Simulation summary

Q: What does PBEsol+DMFT give for B2 RhAl (space group Pm-3m)?
A: The electronic specific heat coefficient is 1.178 mJ/(mol K²).

Task: estimate the PBEsol+DMFT result for LaScNi2Sn2 (space group P-3m1).
Answer: electronic specific heat coefficient 7.572 mJ/(mol K²)

Q: What does r²SCAN give for Sc3MgN (space group Pm-3m)?
A: The phonon contribution to the entropy (T = 50 K) is 4.5 J/(mol K), the phonon contribution to the entropy (T = 100 K) is 26.5 J/(mol K), the phonon contribution to the entropy (T = 200 K) is 79.0 J/(mol K), the phonon contribution to the entropy (T = 298 K) is 120.0 J/(mol K), the phonon contribution to the entropy (T = 600 K) is 201.0 J/(mol K) and the phonon contribution to the entropy (T = 1000 K) is 263.5 J/(mol K).

Task: estimate the r²SCAN result for La2ScNi2 (space group P4/mbm).
Answer: E above hull 128 meV per atom, E_coh 4.43 eV/atom, DOS at EF 1.02 per eV per atom, bare electronic specific heat coefficient γ 12.05 mJ/(mol K²) and D_calc 6.47 g/cm³

Q: What does PET-MAD, harmonic, at constant volume, on a structure that the potential relaxed and DFT didn't give for Sr2SbF (space group P4/nmm)?
A: The harmonic vibrational heat capacity at T = 298 K using a machine-learning force field (MLFF) is 95.2 J/(mol K).

Task: estimate the r2SCAN+rVV10 result for Ge2Te3 (space group P-31m).
Answer: phonon contribution to the entropy (T = 50 K) 41.5 J/(mol K), phonon contribution to the entropy (T = 100 K) 98.5 J/(mol K), phonon contribution to the entropy (T = 200 K) 174.0 J/(mol K), phonon contribution to the entropy (T = 298 K) 221.5 J/(mol K), phonon contribution to the entropy (T = 600 K) 307.0 J/(mol K) and phonon contribution to the entropy (T = 1000 K) 370.5 J/(mol K)

Q: What does r2SCAN+U give for La2MnAlO6 (space group P4/mmm)?
A: The E above hull is 46 meV per atom, the DOS at EF is 0.08 per eV per atom, the bare electronic specific heat coefficient γ is 1.8 mJ/(mol K²) and the D_calc is 6.63 g/cm³.

Q: What does r²SCAN give for In7Ga (space group Fm-3m)?
A: The E_coh is 2.42 eV/atom, the DOS at EF is 0.49 per eV per atom, the bare electronic specific heat coefficient γ is 9.20 mJ/(mol K²) and the D_calc is 7.18 g/cm³.

Q: What does r²SCAN give for La2Cu2In (space group Cmmm)?
A: The E above hull is 6 meV per atom, the E_coh is 3.98 eV/atom, the DOS at EF is 0.77 per eV per atom, the bare electronic specific heat coefficient γ is 9.10 mJ/(mol K²) and the D_calc is 7.07 g/cm³.

Q: What does r²SCAN give for W57Si31Nb12 metallic glass (remark: a learned potential made the glass)?
A: The electronic density of states at the Fermi energy is 0.51 per eV per atom and the bare electronic specific heat coefficient is 1.4 ×10⁻⁴ k_B/K per atom.

Q: What does r²SCAN give for Rh2TiS4 (space group C2/m)?
A: The E above hull is 75 meV per atom, the E_coh is 4.82 eV/atom, the DOS at EF is 0.12 per eV per atom, the bare electronic specific heat coefficient γ is 1.96 mJ/(mol K²) and the D_calc is 5.34 g/cm³.

Task: estimate the r2SCAN+rVV10 result for Mg2ZnTe3 (space group Cc).
Answer: isochoric molar heat capacity at 50 K 58.8 J/(mol K), isochoric molar heat capacity at 100 K 101.4 J/(mol K), isochoric molar heat capacity at 200 K 133.2 J/(mol K), isochoric molar heat capacity at 298 K 141.6 J/(mol K), isochoric molar heat capacity at 600 K 147.6 J/(mol K) and isochoric molar heat capacity at 1000 K 148.8 J/(mol K)

Task: estimate the r²SCAN result for CaRhIrAl2 (space group P4/nmm).
Answer: E above hull 61 meV per atom, E_coh 5.22 eV/atom, DOS at EF 0.34 per eV per atom, bare electronic specific heat coefficient γ 4.05 mJ/(mol K²), D_calc 7.18 g/cm³ and energy of formation including the spin-orbit interaction -0.840 eV/atom

Task: estimate the r²SCAN result for W71Ni29 metallic glass (remark: a learned potential made the glass; some cells are partly ordered).
Answer: phonon contribution to the entropy at 300 K 4.27 k_B per atom and zero-point vibrational energy 28.9 meV per atom

Q: What does r²SCAN give for UPu2N4 (space group Pbam)?
A: The E above hull is 0.0 meV per atom, the E_coh is 6.05 eV/atom, the DOS at EF is 0.78 per eV per atom, the bare electronic specific heat coefficient γ is 12.88 mJ/(mol K²), the D_calc is 12.57 g/cm³ and the energy of formation including the spin-orbit interaction is -1.649 eV/atom.

Q: What does PBEsol+DMFT give for a (001) slab of NiAu2 (thickness ~13 Å, Ag replacing the outermost Au atoms)?
A: The electronic specific heat coefficient is 10.215 mJ/(mol K²).

Task: estimate the r²SCAN result for Sc4RhInGa2 (space group R-3m).
Answer: E above hull 74 meV per atom, E_coh 4.38 eV/atom, DOS at EF 0.45 per eV per atom, bare electronic specific heat coefficient γ 8.40 mJ/(mol K²) and D_calc 5.84 g/cm³

Q: What does PBEsol+DMFT give for 3R-NbS2?
A: The electronic specific heat coefficient is 7.404 mJ/(mol K²).
Experiment gives NbS2 (phase not stated) a Sommerfeld coefficient of 10.71 mJ/(mol K²).

Q: What does r2SCAN, harmonic give for Y4Al2O (space group I4/mmm) (element: O)?
A: The r2SCAN ratio of the top to the bottom of the first phonon gap (1 if gapless) is 1.54, the r2SCAN ZPE is 34.0 meV per atom, the r2SCAN phonon entropy Sph(298 K) is 231.0 J/(mol K), the r2SCAN O-projected mean phonon frequency ⟨ω⟩ is 342 1/cm, the O-sublattice mean force constant at the r2SCAN level is 132 N/m and the one-dimensional root-mean-square displacement of oxygen at 0 K from r2SCAN is 0.0684 Å.

Task: estimate the r2SCAN+rVV10 result for Ti9Te16 (space group P2/m).
Answer: E above hull 6 meV per atom, E_coh 4.22 eV/atom, DOS at EF 0.51 per eV per atom, bare electronic specific heat coefficient γ 29.8 mJ/(mol K²), D_calc 6.22 g/cm³ and energy of formation including the spin-orbit interaction -0.839 eV/atom

Q: What does r²SCAN give for Sc2PdO (space group C2/m)?
A: The E above hull is 102 meV per atom, the E_coh is 5.73 eV/atom, the DOS at EF is 0.53 per eV per atom, the bare electronic specific heat coefficient γ is 5.00 mJ/(mol K²) and the D_calc is 5.22 g/cm³.

Q: What does harmonic phonons (r2SCAN+U, with PBEsol+U's Born charges) give for Lu4HfMo3O14 (space group R-3)?
A: The r2SCAN+U top-to-bottom frequency ratio of the first phonon gap (1 if gapless) is 1.05, the vibrational zero-point energy at the r2SCAN+U level is 61.2 meV per atom, the r2SCAN+U vibrational entropy S_vib at 298 K is 506 J/(mol K) and the vibrational heat capacity Cv at 298 K from r2SCAN+U harmonic phonons is 431 J/(mol K).

Q: What does GGA-PBEsol give for HfInN2 (space group P4/mmm)?
A: The average linear thermal expansion coefficient at 300 K is 9.695 ppm/K, the mean Gruneisen parameter ⟨γ⟩ (300 K) is 2.068, the heat capacity at constant pressure (300 K) is 86.76 J/(mol K) and the 298.15 K entropy is 100.36 J/(mol K).

Q: What does GGA-PBEsol give for CuGaSe2 (space group P42/m)?
A: The 298.15 K entropy is 166.52 J/(mol K).

Q: What does r²SCAN give for Sc3Rh4Zn (space group R-3m)?
A: The E above hull is 5 meV per atom, the E_coh is 5.38 eV/atom, the DOS at EF is 0.27 per eV per atom, the bare electronic specific heat coefficient γ is 5.04 mJ/(mol K²) and the D_calc is 8.13 g/cm³.

Task: estimate the r²SCAN result for Zr6CN2 (space group P-31m).
Answer: E above hull 41 meV per atom, E_coh 6.84 eV/atom, DOS at EF 0.50 per eV per atom, bare electronic specific heat coefficient γ 10.71 mJ/(mol K²) and D_calc 6.50 g/cm³

Task: estimate the r²SCAN result for Ag2AuGe (space group C2/c).
Answer: E above hull 137 meV per atom, E_coh 3.17 eV/atom, DOS at EF 0.30 per eV per atom, bare electronic specific heat coefficient γ 2.84 mJ/(mol K²), D_calc 11.25 g/cm³ and energy of formation including the spin-orbit interaction 0.085 eV/atom

Task: estimate the r²SCAN result for Ca2Ag5Al5 (space group Pmmm).
Answer: E above hull 1 meV per atom, E_coh 3.33 eV/atom, DOS at EF 0.33 per eV per atom, bare electronic specific heat coefficient γ 9.4 mJ/(mol K²) and D_calc 5.39 g/cm³

Q: What does PBEsol+DMFT give for Rh2NiIn4 (space group I4/mmm)?
A: The electronic specific heat coefficient is 8.792 mJ/(mol K²).

Task: estimate the r²SCAN result for Sr2EuRhO6 (space group P21/c).
Answer: E above hull 0.0 meV per atom, E_coh 5.18 eV/atom, DOS at EF 0.23 per eV per atom, bare electronic specific heat coefficient γ 5.5 mJ/(mol K²) and D_calc 6.28 g/cm³

Task: estimate the r²SCAN result for NbFe3Ga2 (space group C2/m).
Answer: E above hull 133 meV per atom, E_coh 4.44 eV/atom, DOS at EF 0.53 per eV per atom, bare electronic specific heat coefficient γ 7.44 mJ/(mol K²) and D_calc 8.27 g/cm³

Task: estimate the a learned potential, harmonic, on a structure that the potential relaxed and DFT didn't result for SrGa2Br6 (space group P42/m).
Answer: MLIP ratio of the top to the bottom of the first phonon gap (1 if gapless) 1.08, zero-point vibrational energy (ZPVE) from a machine-learning interatomic potential 22.3 meV per atom and MLIP vibrational entropy S_vib at 298 K 417.6 J/(mol K)